First-principles data

With r²SCAN+rVV10 shifted to the HSE06 gap, we obtain for Bi2InS4I (C2/m) a calculated offset of the absorption onset above the band gap of 0.34 eV, a direct-transition absorption onset at α = 10 × 10⁴ cm⁻¹ of 2.90 eV, a direct-transition absorption coefficient α(589 nm) of 0.00 per μm and an ideal solar conversion efficiency of a 0.5 micron thick PV cell without phonon-assisted absorption of 13.6 %. With r²SCAN+rVV10, we obtain for AuVTe4 (C2/m) a N(E_F) including spin-orbit coupling of 0.25 per eV per atom. With PBEsol, we obtain for Cs5AuO2Te (P4/mmm) an imaginary part of the refractive index at 193 nm of 1.026. Calculations on La2OS2 (No. 72) with r²SCAN yield an a of 6.512 angstrom, a lattice constant b of 11.69 angstrom and a cell parameter along the c axis of 5.937 angstrom. Calculations on C22H20F12HgN4P2 (No. 2) with r²SCAN+rVV10 shifted to the HSE06 gap yield an index of refraction at 589 nm for light polarized 49° from the c-axis of 1.64, a n (λ = 589 nm, E at 39° to b) of 1.71 and a real part of the refractive index at 589 nm with the electric field 27° off the a axis of 1.84. Calculations on the (210) surface of Ba6CeO8 (Fm-3m) with r²SCAN yield a surface energy σ of 0.67 J/m^2. With PBEsol, we obtain for paramontroseite VO2 (-1.2% biaxial strain in the (010) plane) (remark: without LO-TO splitting) a highest phonon wavenumber at q = 0 (without LO–TO splitting) of 658 cm^-1. As measured, unstrained VO2 (low-temperature phase, P21/c) has a highest zone-centre phonon of 710 cm⁻¹ (infrared-active, E perpendicular to a_m, infrared spectroscopy). Calculations on FeTaSe4 (P2/m) with r²SCAN+rVV10 yield a mean Bader atomic volume of iron of 10.7 Å³, a mean Bader atomic volume of tantalum of 13.2 Å³ and a mean Bader atomic volume of selenium of 27.5 Å³.